Li2ZrO3 (C2/m) by r²SCAN -> net magnetic moment 0.00 μB per formula unit
FePd8 (I4/mmm) by OFR2 -> net magnetic moment 5.97 μB per formula unit
BeAlB2 (R3m) by r²SCAN -> net magnetic moment 0.00 μB per formula unit
Sr2RhCu (Amm2) by r²SCAN -> net magnetic moment 0.00 μB per formula unit
Ba4AuGa (C2/c) by r²SCAN -> net magnetic moment 0.10 μB per formula unit
Y2Si (Pmma) by r²SCAN (remark: the magnetic order is undecided) -> net magnetic moment 0.10 μB per formula unit
KSn(SO4)F (P-1) by r2SCAN+rVV10 -> net magnetic moment 0.00 μB per formula unit
YCuOSe (R-3m) by r2SCAN+rVV10 -> net magnetic moment 0.00 μB per formula unit
Nd2AlGaO6 (R-3) by GGA-PBEsol (remark: another spin order may be lower) -> net magnetic moment 6.0 μB per formula unit
Co2Ni2Pt5 (C2/m) by r²SCAN (remark: the magnetic order is undecided) -> net magnetic moment 0.00 μB per formula unit
FeSn2 (I4/mcm) by r²SCAN -> net magnetic moment 0.00 μB per formula unit
La2Zn5Sn (Cmcm) by r2SCAN+rVV10 -> net magnetic moment 0.00 μB per formula unit
HfTi2Te (P4/mmm) by r²SCAN -> net magnetic moment 0.00 μB per formula unit
LaZnSn (P63mc) by r²SCAN -> net magnetic moment 0.00 μB per formula unit
LiFeO2 (Fd-3m) by r2SCAN+U -> net magnetic moment 5.0 μB per formula unit
Gd3Pd4Si4 (Immm) by r2SCAN+rVV10 (remark: the magnetic order is undecided) -> net magnetic moment 7.43 μB per formula unit
Th6IrIn2 (I4/m) by GGA-PBE -> net magnetic moment 0.00 μB per formula unit
AgGaTeS (Cc) by HSE -> net magnetic moment 0.00 μB per formula unit
TaSn2 (Fddd) by r²SCAN -> net magnetic moment 0.00 μB per formula unit
Hg2Al2C (R-3m) by r²SCAN -> net magnetic moment 0.00 μB per formula unit
B6Bi (Pm-3m) by r²SCAN -> net magnetic moment 0.00 μB per formula unit
SrCuAlS3 (Cmcm) by r2SCAN+rVV10 -> net magnetic moment 0.00 μB per formula unit
Cu4MnTe4 (I-42m) by AM05 -> net magnetic moment 3.38 μB per formula unit
Nb2MoTe2 (I4/mmm) by vdW-DF-cx -> net magnetic moment 0.00 μB per formula unit